Simulation summary

compound; theory; remark; result
GaS on Bi2Te3; r²SCAN+rVV10 with HSE06 band edges; this method failed a lab check: barrier for holes; valence band offset of Bi₂Te₃ with respect to GaS 1.21 eV
PbO/WSi₂N₄ heterobilayer; r²SCAN+rVV10 with HSE06 band edges; this method failed a lab check: barrier for holes; valence band offset of WSi₂N₄ with respect to PbO -0.420 eV
WSeS on PtS2; r²SCAN+rVV10 with HSE06 band edges; this method failed a lab check: barrier for holes; valence band offset of PtS₂ with respect to WSeS -0.968 eV
LaOCl/ZrS₂ heterobilayer; r²SCAN+rVV10 with HSE06 band edges; this method failed a lab check: barrier for holes; valence band offset of ZrS₂ with respect to LaOCl 1.05 eV
WS2 on HfS3; r²SCAN+rVV10 with HSE06 band edges; this method failed a lab check: barrier for holes; valence band offset of HfS₃ with respect to WS₂ -0.693 eV
HfSe₂/WTeS heterobilayer; r²SCAN+rVV10 with HSE06 band edges; this method failed a lab check: barrier for holes; valence band offset of WTeS with respect to HfSe₂ -0.153 eV
WSe₂/W₀.₅Mo₀.₅Te₂ heterobilayer; r²SCAN+rVV10 with HSE06 band edges; this method failed a lab check: barrier for holes; valence band offset of W0.5Mo0.5Te2 with respect to WSe2 0.283 eV
SnSe₂/WSeS heterobilayer; r²SCAN+rVV10 with HSE06 band edges; this method failed a lab check: barrier for holes; valence band offset of WSeS with respect to SnSe₂ 0.597 eV
ZrS2 on Mo0.25W0.75S2; r²SCAN+rVV10 with HSE06 band edges; this method failed a lab check: barrier for holes; valence band offset of Mo₀.₂₅W₀.₇₅S₂ with respect to ZrS₂ 0.990 eV
CaI₂/ZrSe₂ heterobilayer; r²SCAN+rVV10 with HSE06 band edges; this method failed a lab check: barrier for holes; valence band offset of ZrSe₂ with respect to CaI₂ 1.12 eV
PtS₂/W₀.₂₅Mo₀.₇₅Te₂ heterobilayer; r²SCAN+rVV10 with HSE06 band edges; this method failed a lab check: barrier for holes; valence band offset of W0.25Mo0.75Te2 with respect to PtS2 1.79 eV
phosphorene/HfS₂ heterobilayer; r²SCAN+rVV10 with HSE06 band edges; this method failed a lab check: barrier for holes; valence band offset of HfS₂ with respect to phosphorene -1.401 eV